[PET-OMat-S (machine-learned potential)] monoclinic Ge7 Mn1 Se1 Te7 [Cm]: GH = 15.37 GPa, E_Hill = 39.61 GPa, ν_VRH = 0.288, polycrystalline longitudinal sound velocity = 2.971 km/s, transverse acoustic velocity vT in polycrystalline form = 1.620 km/s, θD^el = 178.9 K
[HSE06] α-Sr3(PO4)2 [R-3m], (0001) surface, ending in Sr over 3 O, from the bulk band edges: surface EA = -2.06 eV
[HSE06 with spin–orbit coupling] hexagonal C1 F1 K1 O3 Zn1 [P6̄c2], holes: maximum power factor divided by relaxation time at room temperature = 21 ×10¹⁰ W/(m K² s), maximum power factor divided by relaxation time at 600 K = 31 ×10¹⁰ W/(m K² s), maximum power factor divided by relaxation time at 900 K = 32 ×10¹⁰ W/(m K² s)
[r2SCAN] monoclinic As5 Sc6 Te1 [C2/m]: Sc 3d partial density of states at the Fermi level per eV per Sc atom = 0.33, As 4s partial density of states at the Fermi level per eV per As atom = 0.001, As 4p partial density of states at the Fermi level per eV per As atom = 0.046, Te 5s partial density of states at the Fermi level per eV per Te atom = 0.001, Te 5p partial density of states at the Fermi level per eV per Te atom = 0.047
[r2SCAN] tetragonal Ga2 Mo5 Ti1 [P4̄m2]: wavelength of the dip in reflectivity = 480 nm, reflectance at the dip minimum = 56 %
[r²SCAN+rVV10] vanadium nitride (110) with a lead(111) overlayer: work of separation (WoS) = 1.56 J/m^2, adhesion work (no more than twice the surface energy of the metal) = 0.931 J/m^2, contact angle (CA) = 0 °, equilibrium interface separation deq = 2.33 angstrom
[r2SCAN] tetragonal Ag1 F6 Mg1 Y1 [P4₂nm] (remark: without LO-TO splitting): highest-frequency Γ mode without LO–TO splitting = 538 cm^-1
[r2SCAN] orthorhombic Ge6 N8 Sr1 [Imm2]: largest component of the Pockels tensor = 2.49 pm/V, maximum electro-optic figure of merit n³r = 28.9 pm/V, max. EO figure of merit n³r/εr (εr parallel to the field) = 2.08 pm/V
[r2SCAN] a-(SiO₂)₀.₆₃₂(Y₂O₃)₀.₁₇(CaO)₀.₁₉₉ (remark: a learned potential made the glass): DC dielectric constant = 8.986
[r2SCAN] CrCo2Zn [P4/mmm]: mean Cr Bader volume = 10.2 Å^3, mean Co Bader volume = 12.5 Å^3, mean Zn Bader volume = 11.8 Å^3
[r²SCAN+rVV10] a-Ge₁₆Te₆₃Se₂₁ (remark: a learned potential made the glass): relative permittivity εr (static) = 28.6
[r²SCAN shifted to the HSE06 gap] trigonal NpCm₂O₆ [P3̄m1]: index of refraction at 589 nm for light polarized perpendicular to the c-axis = 2.75, refractive index along the c axis at 589 nm = 2.45
[r2SCAN] orthorhombic Ga1 In1 Zn2 [Cmcm]: abs(CQ) for In = 64.9 MHz, highest zero-field quadrupole resonance frequency of the In nuclei = 10.0 MHz, electric field gradient (EFG) Vzz at gallium nuclei = -3.32 ×10²¹ V/m², EFG asymmetry parameter η at the Ga site = 0.74, abs(CQ) for Ga = 13.7 MHz, highest zero-field quadrupole resonance frequency of the Ga nuclei = 7.47 MHz
[r²SCAN+rVV10] trigonal Br6 Hg3 Se2 Zr1 [P3̄m1]: VBM-referenced center of mass of the occupied Br 4p partial DOS = -1.64 eV
[PBEsol] tetragonal Cu1 Ge2 La1 Ni1 [I4̄m2]: calculated bandgap energy = 0.00 eV
[r²SCAN+U shifted to the HSE06 gap] LiFeCr4O8 [F-43m]: static refractive index n(0) = 2.18, high-frequency dielectric constant = 4.75, refractive index at 589 nm = 2.29, Abbe number Vd = 11, absorption threshold for vertical transitions at α = 1 μm⁻¹ = 2.90 eV, calculated absorption onset energy minus bandgap = 0.17 eV